DFT results

Task: estimate the r2SCAN+rVV10 result for CdAl3SiN5 in P21, #4.
Answer: formation energy per atom -1.28 eV per atom

As measured, TiO2 (I41/amd) has a formation enthalpy of -939.7 kJ/mol (anatase, 298 K).
Task: estimate the LAK result for anatase titanium(IV) oxide.
Answer: formation energy per atom -3.37 eV per atom

Task: estimate the OFR2 result for Mo2BP in P63/mmc, #194.
Answer: formation energy per atom -0.42 eV per atom

Q: What does DFT-r2SCAN give for Sn5O(PO4)6 in R-3, #148?
A: The formation energy per atom is -2.12 eV per atom.